Simulation summary

Sr3CuAg2 (Pnma) by DFT (r2SCAN) → average volume per atom 30.9 A^3/atom
ZnBe3Te4 (P-43m) by hybrid DFT (HSE06) → calculated energy band gap 2.70 eV
ZrPtAgIn (F-43m) by DFT (r2SCAN) → average volume of zirconium atoms by Bader partitioning 13.8 Å^3, average volume of platinum atoms by Bader partitioning 24.2 Å^3, average volume of silver atoms by Bader partitioning 18.5 Å^3, average volume of indium atoms by Bader partitioning 17.4 Å^3
CsSb(PO4)2 (P-3), n-type carriers by HSE06 + SOC → maximum PF/τ at 300 K 3.9 ×10¹⁰ W/(m K² s), maximum PF/τ at 600 K 8.3 ×10¹⁰ W/(m K² s), maximum PF/τ at 900 K 10 ×10¹⁰ W/(m K² s)
AgZnIn (P3m1) by DFT (r2SCAN) → DOS at the Fermi level 0.33 per eV per atom
Fm-3m Pt(111) on P-3m1 SrZn2As2(0001) by r²SCAN+rVV10 with HSE06 band edges (remark: this method failed a lab check: a barrier's change between two metals on one substrate) → electron Schottky barrier 0.640 eV, hole Schottky barrier 0.447 eV
Mg30AlVO32 (P4/mmm) by r²SCAN+U shifted to the HSE06 gap → n_o(589 nm) 1.66, n (E ∥ c, λ = 589 nm) 1.62
Zn3GaAlO6 (R3m) by DFT (r2SCAN) → largest eigenvalue of κ_lat (r2SCAN, phonon BTE, T = 300 K) 15.91 W/mK
KAg2IrCl6 (R-3) by r²SCAN+rVV10 → phonon cutoff frequency 326 cm-1, phonon band centre 154 cm-1, Debye characteristic temperature from the first moment of the phonon spectrum 296 K, width of the widest forbidden frequency range between phonon bands 78 cm-1, zero-point vibrational energy (ZPVE) 28.7 meV per atom, specific heat capacity at constant volume c_V (T = 298 K) 0.356 J/g·K
ScSbSe3 (P21/m) by r²SCAN+rVV10 and r²SCAN → hole polaron coupling constant (Froehlich alpha) 0.933, hole-polaron binding energy E_b 25 meV, effective mass of the hole polaron 0.71 m₀, effective LO phonon energy ħω_LO 27 meV
NaSmTe2 (R-3m), electrons by r²SCAN + SOC (remark: The undoped crystal's own electrons and holes change the coefficient by 10 μV/K or more up to 10¹⁸ per cm³ at 900 K, and the second set's often at heavier doping and lower temperature too. Those values hang on the gap, and on giving electrons and holes the same relaxation time. r2SCAN usually makes a gap too narrow. In the DFT code and without spin-orbit coupling, HSE06 gives these bands a gap of 1.72 eV) → absolute Seebeck coefficient S(T = 300 K) at doping level N = 1e+18 cm⁻³ -515 uV/K, absolute Seebeck coefficient S(T = 300 K) at doping level N = 1e+19 cm⁻³ -318 uV/K, absolute Seebeck coefficient S(T = 300 K) at doping level N = 1e+20 cm⁻³ -140 uV/K, absolute Seebeck coefficient S(T = 300 K) at doping level N = 1e+21 cm⁻³ -38 uV/K
La2Fe2Ge2N (C2/m) by DFT (r2SCAN) → V_zz at the La nucleus -3.85 ×10²¹ V/m², asymmetry parameter η of the La EFG tensor 0.80, magnitude of C_Q(La) 19.2 MHz, highest nuclear quadrupole resonance frequency of lanthanum 3.83 MHz, V_zz at the Fe nucleus -1.56 ×10²¹ V/m², asymmetry parameter η of the Fe EFG tensor 0.70
ScTi5Ir6 (Immm) by DFT (r2SCAN) → reflectivity for light of wavelength 450 nm 55 %, reflectivity for light of wavelength 550 nm 56 %, reflectivity for light of wavelength 633 nm 56 %, reflectivity for light of wavelength 650 nm 56 %
YBiSe3 (R3m), at 600 K by r²SCAN+rVV10 → lattice thermal conductivity along the a axis 1.9 W/mK, lattice thermal conductivity along the b axis 1.9 W/mK, c-axis phonon thermal conductivity k_ph 0.64 W/mK
Zn2NiTa2O8 (C2/c) by r²SCAN+U and HSE06 → static dielectric constant κ 16.4
MnRe3Ga4Si4 (I4mm), uniaxial [110] strain of +3%, laterally clamped by hybrid DFT (HSE06) → calculated energy band gap 0.77 eV
cubic yttrium oxide (Ia-3), Cl-on-O substitution by hybrid DFT (HSE06) → (+1/0) thermodynamic transition level above the valence band edge 4.89 eV, (+1/0) thermodynamic transition level below the conduction band edge 0.77 eV, (0/-1) thermodynamic transition level above the valence band edge 5.16 eV, (0/-1) thermodynamic transition level below the conduction band edge 0.50 eV
1L-MoS2 in contact with Pt (110) by r²SCAN+rVV10 → unrelaxed work of adhesion 1.820 J/m², interface distance d 2.172 Å, contact work function 5.407 eV, sheet-induced vacuum level shift -0.368 eV
R-3m MgAl2Se4(0001) on I-42d MgGeP2(110) by r²SCAN+rVV10 → work per unit area to separate the interface into two free surfaces 0.19 J/m², closest atomic contact across the interface 3.57 Å, interface dipole potential -0.19 eV
tetragonal lanthanum oxychloride (P4/nmm), n-type carriers by HSE06 + SOC → maximum PF/τ at 300 K 3.3 ×10¹⁰ W/(m K² s), maximum PF/τ at 600 K 9.1 ×10¹⁰ W/(m K² s), maximum PF/τ at 900 K 17 ×10¹⁰ W/(m K² s)
K2MnIn2O6 (C2/m) by r²SCAN+U → electron effective mass m_e* along the b direction 3.8 m₀, m_n* at 19° to the bc-plane normal 6.7 m₀, electron effective mass along a direction 19° from [001] 18 m₀
Ta4Nb3Co6 (R-3m) by DFT (r2SCAN) → net magnetic moment μ 0.08 μB per atom
YAu9Zn3 (C2/m) by DFT (r2SCAN) → average volume per atom 17.8 A^3/atom
ScMgPt2 (Cmmm) by DFT (r2SCAN) → Fermi-level density of states g(E_F) in the presence of SOC 0.39 per eV per atom, cohesive energy with SOC 5.07 eV atom⁻¹
Bi2Sn2Te5 (P-3m1) by r²SCAN + SOC (remark: The undoped crystal's own electrons and holes change the coefficient by 10 μV/K or more up to 10¹⁹ per cm³ at 300 K, up to 10²⁰ at 600 K and up to 10²⁰ at 900 K, and the second set's often at heavier doping and lower temperature too. Those values hang on the overlap, and on giving electrons and holes the same relaxation time. r2SCAN can close a real gap. HSE06 gives these bands no gap) → S (undoped, 300 K) 132 uV/K, S (undoped, 600 K) 115 uV/K, S (undoped, 900 K) 96 uV/K
CuNiGe4 (R-3m) by DFT (PBEsol) → min. optical phonon freq. at Γ (imag. as negative) 61.83 cm-1
La2CuPtO6 (C2/m) by DFT (r2SCAN) → cohesive energy with SOC 5.64 eV atom⁻¹
K3WF7 (Cm) by hybrid DFT (HSE06) → calculated energy band gap 3.82 eV
LaPtSn (P-6m2), (11-20) in-plane biaxial strain of -2.4% by r²SCAN+rVV10 → density of states within about 0.2 eV of the Fermi energy 0.388 states/eV per atom, average Fermi velocity 5.091 10⁵ m/s, average in-plane normal stress (+ tensile, − compressive) -2.705 GPa
wurtzite AlN (P63mc), Ga on Al's site next to O on N's site by hybrid DFT (HSE06) → (+1/-1) thermodynamic transition level above the valence band edge 4.56 eV, (+1/-1) thermodynamic transition level below the conduction band edge 1.04 eV
CuNbO3 (Pnma) by DFT (r2SCAN) → average volume of copper atoms by Bader partitioning 11.7 Å^3, average volume of niobium atoms by Bader partitioning 9.1 Å^3, average volume of oxygen atoms by Bader partitioning 11.8 Å^3
Zn3Ti2O7 (Cmc2_1), p-type conduction by HSE06 + SOC → absolute Seebeck coefficient S(T = 900 K) at doping level N = 1e+18 cm⁻³ 896 uV/K, absolute Seebeck coefficient S(T = 900 K) at doping level N = 1e+19 cm⁻³ 697 uV/K, absolute Seebeck coefficient S(T = 900 K) at doping level N = 1e+20 cm⁻³ 499 uV/K, absolute Seebeck coefficient S(T = 900 K) at doping level N = 1e+21 cm⁻³ 304 uV/K